## AlIn₃N₄ [Amm2, No. 38]
DFT (r2SCAN) results
volume of the conventional unit cell: 236.7 Å³
number of formula units Z: 2

## AsNO [Cc]
PET-OMAD-S (machine-learned potential) results
volume of the conventional unit cell (Z = 4): 184.1 Å³

## B2 ScAl [Pm-3m]
BEEF-vdW results
volume of the conventional unit cell: 38.28 Å³
number of formula units Z: 1
volume per atom: 19.14 Å³

## PbCuGe₂O₆ [P2₁/c, No. 14]
r²SCAN+U results
volume of the conventional unit cell: 507.2 Å³
number of atoms in the cell: 40

## PtPdSi4 [P4/mmm]
HISS results
volume of the conventional unit cell: 93.48 Å³
number of formula units Z: 1
volume per atom: 15.58 Å³

## ordered Ga₀.₅Al₀.₅P₀.₅As₀.₅ [R3m, No. 160]
rSCAN results
volume of the conventional unit cell (hexagonal axes, 12 atoms): 260.2 Å³

## BaPbTi2O6 [Pmm2]
SevenNet-0 (machine-learned potential) results
volume of the conventional unit cell (10 atoms): 141.3 Å³

## MnBi2Se4 [R-3m]
optB88-vdW results
volume of the conventional unit cell (hexagonal axes, 21 atoms): 572.3 Å³

## Am₅S₆ [C2/m, No. 12]
r²SCAN+rVV10 results
volume of the conventional unit cell: 561.2 Å³
number of atoms in the cell: 22

## CaPt₄P₂ [P4₂/mnm, No. 136]
DFT (r2SCAN) results
volume of the conventional unit cell: 226.2 Å³
number of formula units Z: 2

## La₂Ni₂In₃ [C2/m, No. 12]
DFT (r2SCAN) results
volume of the conventional unit cell: 315.6 Å³
number of formula units Z: 2
volume per atom: 22.54 Å³

## Al₆PAs₅ [C222, No. 21]
OFR2 results
volume of the conventional unit cell: 535.3 Å³
number of formula units Z: 2
volume per atom: 22.31 Å³

## β-Nb₂N
rMS-RPBEl results
volume of the conventional unit cell (9 atoms): 120.8 Å³

## ZnN₆ [P2₁/c, No. 14]
r²SCAN+D3(BJ) results
volume of the conventional unit cell: 377.0 Å³
number of formula units Z: 4

## Nb₃TiC₂Ge₂ [P3m1, No. 156]
optB88-vdW results
volume of the conventional unit cell: 115.1 Å³
number of atoms in the cell: 8

## Ba₂ZrTiO₆ [Fm-3m, No. 225]
DFT (PBE) results
volume of the conventional unit cell: 559.8 Å³
number of formula units Z: 4

## CaZnPH [P6₃mc, No. 186]
PET-OMAD-S (machine-learned potential) results
volume of the conventional unit cell (8 atoms): 129.2 Å³
volume per atom: 16.16 Å³

## MgTiZr₂C [P4/mmm, No. 123]
MS-B86bl results
volume of the conventional unit cell: 90.60 Å³
number of formula units Z: 1

## ordered InAs₀.₂₅P₀.₇₅ [P-43m, No. 215]
DFT (PBEsol) results
volume of the conventional unit cell: 208.5 Å³
number of atoms in the cell: 8

## GdVO4 [I41/amd]
DFT (LDA) results
volume of the conventional unit cell: 315.1 Å³
number of formula units Z: 4

## Al₆Ge₅ [R-3c, No. 167]
DFT (r2SCAN) results
volume of the conventional unit cell (hexagonal axes, 66 atoms): 1324 Å³

## RhPSe [Pca2₁, No. 29]
DFT (PBE) results
volume of the conventional unit cell: 200.9 Å³
number of formula units Z: 4

## stannite Cu₂ZnSnS₄
PET-OMAD-S (machine-learned potential) results
volume of the conventional unit cell (16 atoms): 310.3 Å³

## Al₈N₄AsP₃ [Cm, No. 8]
DFT (r2SCAN) results
volume of the conventional unit cell (Z = 2): 474.1 Å³